DFT results

DFT (r2SCAN) run on ZrOS [P2_13] finished: C11 = 217 GPa, C12 = 106 GPa, C44 = 60.4 GPa
r2SCAN+U run on scandium vanadium oxide Sc2VO5 [Pna2_1] finished: C44 = 88.2 GPa, C55 = 110 GPa, C66 = 78.9 GPa
DFT (r2SCAN) run on calcium iridium zinc silicide CaIr2ZnSi [P4/nmm] finished: C11 = 225 GPa, C12 = 101 GPa, C13 = 123 GPa, C33 = 220 GPa, C44 = 54.7 GPa, C66 = 82.1 GPa
DFT (r2SCAN) run on LaNb7O12 [P21/c] finished: C44 = 117 GPa, C55 = 96.1 GPa, C66 = 101 GPa, C15 = -3.5 GPa, C25 = 9.9 GPa, C35 = 3.6 GPa
DFT (r2SCAN) run on iron aluminum silicide FeAlSi2 [Cmcm] finished: C44 = 84.5 GPa, C55 = 143 GPa, C66 = 80.9 GPa
DFT (r2SCAN) run on strontium germanide SrGe [Cmcm] finished: C44 = 27.5 GPa, C55 = 36.0 GPa, C66 = 31.0 GPa
DFT (r2SCAN) run on Ti-Mo-Ga compound Ti4MoGa3 [I4/mmm] finished: C11 = 245 GPa, C12 = 50.6 GPa, C13 = 132 GPa, C33 = 173 GPa, C44 = 99.5 GPa, C66 = 16.5 GPa
DFT (r2SCAN) run on Ba2SrGe12O27 [C2] finished: C46 = 6.3 GPa
DFT (r2SCAN) run on Sc-Pd-Ga compound Sc2PdGa9 [P4/mmm] finished: C11 = 137 GPa, C12 = 57.4 GPa, C13 = 64.9 GPa, C33 = 133 GPa, C44 = 33.8 GPa, C66 = 26.2 GPa
r2SCAN+rVV10 run on calcium phosphide Ca3P2 [C2/m] finished: C46 = -0.8 GPa
DFT (r2SCAN) run on Dion–Jacobson phase CsSr2Nb3O10 finished: C11 = 282 GPa, C12 = 45.1 GPa, C13 = 51.4 GPa, C33 = 104 GPa, C44 = 31.4 GPa, C66 = 73.2 GPa
DFT (r2SCAN) run on MnFe3Te4 [Cm] finished: C46 = -0.7 GPa
DFT (r2SCAN) run on Y3Zn4Si2 [C2/m] finished: C46 = -1.5 GPa
DFT (r2SCAN) run on strontium manganese rhodium phosphide SrMnRhP2 [I-4m2] finished: C11 = 156 GPa, C12 = 42.8 GPa, C13 = 51.7 GPa, C33 = 90.0 GPa, C44 = 32.6 GPa, C66 = 54.4 GPa
r2SCAN+U run on magnesium iron rhodium oxide MgFeRhO4 [P4_122] finished: C11 = 286 GPa, C12 = 140 GPa, C13 = 151 GPa, C33 = 284 GPa, C44 = 76.4 GPa, C66 = 65.6 GPa
DFT (r2SCAN) run on Li2In [Cmcm] finished: C11 = 65.5 GPa, C12 = 20.7 GPa, C13 = -7.4 GPa, C22 = 50.0 GPa, C23 = 20.5 GPa, C33 = 93.8 GPa
DFT (r2SCAN) run on K2(H6TeO6)(SeO4) [C2/c] finished: C46 = 5.8 GPa
DFT (r2SCAN) run on SnAs2O7 [P2_1/c] finished: C44 = 34.0 GPa, C55 = 28.8 GPa, C66 = 48.4 GPa, C15 = 0.2 GPa, C25 = -4.2 GPa, C35 = 5.5 GPa
r2SCAN+U run on Hg2Ni2SF6 [Fd-3m] finished: C11 = 144 GPa, C12 = 84.4 GPa, C44 = 29.2 GPa
DFT (r2SCAN) run on titanium chromium germanide Ti4Cr2Ge5 [Ibam] finished: C11 = 257 GPa, C12 = 74.6 GPa, C13 = 42.1 GPa, C22 = 276 GPa, C23 = 33.5 GPa, C33 = 248 GPa
DFT (r2SCAN) run on Ba-Au-Al compound Ba3AuAl4 [Pmmn] finished: C44 = 0.7 GPa, C55 = 25.2 GPa, C66 = 15.4 GPa
DFT (r2SCAN) run on Ti-Nb-Ni compound Ti2NbNi [P4/mmm] (remark: elastically unstable) finished: C11 = 165 GPa, C12 = 184 GPa, C13 = 126 GPa, C33 = 162 GPa, C44 = 55.9 GPa, C66 = 50.6 GPa
DFT (r2SCAN) run on Sr-Pd-Ga compound Sr3Pd7Ga2 [R-3m] finished: C11 = 145 GPa, C12 = 63.0 GPa, C13 = 63.0 GPa, C33 = 164 GPa, C44 = 32.9 GPa, C14 = 8.0 GPa
DFT (r2SCAN) run on silver manganese zirconium sulfide AgMnZrS4 [Imma] finished: C44 = 27.0 GPa, C55 = 27.5 GPa, C66 = 11.9 GPa